| Formula | Symmetry | Case | Functional | Remark | Result |
|---|---|---|---|---|---|
| intermetallic Y4PtGa12 | Im-3m | - | r2SCAN | - | energy below which phonons contribute half of the electrical resistivity at 77 K 13 meV |
| YZn2In2 | I4/mmm | - | r2SCAN | - | mean Bader charge on yttrium atoms 1.65 e; mean Bader charge on zinc atoms -0.55 e; mean Bader charge on indium atoms -0.27 e |
| GeBi2Sb2Te7 | P-3m1 | ε_[11-20] = -0.75%, uniaxial | HSE06@PBE | - | theoretical band gap 0.52 eV |
| BaTeF6 | P-1 | - | r2SCAN+rVV10 | - | energy above the convex hull of competing phases 18 meV/atom |
| aluminum tetraoxycarbide | Cmc21 | H interstitial, growth conditions most conducive to defect formation | r2SCAN with HSE06 band edges | - | formation energy (EF = Eg/2) 1.16 eV |
| InAl2As3 (indium aluminum arsenide) | Cc | - | r2SCAN + SOC | - | undoped Seebeck coefficient at 900 K in the density-of-states scattering model -673 μV/K |
| bixbyite In2O3 | Ia-3 | Al on In's site next to Si on In's site | HSE06 | the host may rearrange around Al_In–Si_In(+3) | association energy (energy released on pairing) for Fermi level at the host's own trapped hole's level 0.63 eV |
| intermetallic YAu4Al3 | P4/mmm | - | r2SCAN | - | imaginary part of the interband dielectric function at 0.5 eV 82; imaginary part of the interband dielectric function at 0.75 eV 49; imaginary part of the interband dielectric function at 1 eV 39; imaginary part of the interband dielectric function at 1.25 eV 30; imaginary part of the interband dielectric function at 1.5 eV 25; imaginary part of the interband dielectric function at 2 eV 16 |
| Ba3Ge6O12N2 | P-3 | electron transport | HSE06 + SOC | - | thermoelectric power at 900 K and a carrier density of 1e+18 cm⁻³ -522 μV/K; thermoelectric power at 900 K and a carrier density of 1e+19 cm⁻³ -325 μV/K; thermoelectric power at 900 K and a carrier density of 1e+20 cm⁻³ -146 μV/K |
| OsGa3 | P42/mnm | Si on Ga's site, site 8j at 0.35 0.35 0.27, in the growth that favours it most | r2SCAN with HSE06 band edges | - | formation energy E_f of the defect with charge +1 for a Fermi level at the top of the valence band -0.29 eV; formation energy E_f of the defect with charge 0 for a Fermi level at the top of the valence band 0.84 eV |
| CsC2N5 | C2/c | (001) surface, 6.0 Å film | r2SCAN+SOC | - | theoretical band gap 4.99 eV |
| Ba2MgAs2 (barium magnesium arsenide) | Cmc21 | - | r2SCAN+rVV10 | - | modulus of elasticity in shear 23.3 GPa; tensile modulus 58.2 GPa; ν 0.25; mass density 4.62 g/cm^3; bulk modulus (K) 38.5 GPa; universal elastic anisotropy index 0.38 |
| SrGeS2 | Pm | - | r2SCAN | signs depend on the cell's orientation | linear electrooptic coefficient r62 (ionic term) 31.2 pm/V; linear electrooptic coefficient r11 (ionic term) 4.02 pm/V; linear electrooptic coefficient r42 (ionic term) 5.00 pm/V; linear electrooptic coefficient r21 (ionic term) -1.15 pm/V; linear electrooptic coefficient r31 (ionic term) -1.20 pm/V; linear electrooptic coefficient r51 (ionic term) 0.44 pm/V |
| Sm2ReO5 | P4/n | at 600 K | r2SCAN | - | phonon frequency at which cumulative κ_lat reaches 50% of the total 48 cm-1; phonon frequency at which cumulative κ_lat reaches 90% of the total 340 cm-1 |
| YAuP (yttrium gold phosphide) | P-6m2 | - | HSE06 | - | C13 62.72 GPa; C33 140.6 GPa; C44 57.61 GPa; VRH Poisson's ratio 0.317; longitudinal acoustic velocity (polycrystalline average) 4.424 km/s; polycrystalline transverse sound velocity 2.288 km/s |
| Ta2Mo4Ga3C3 | C2/c | - | r2SCAN | - | density of states at the Fermi level with spin-orbit coupling 0.61 per eV per atom |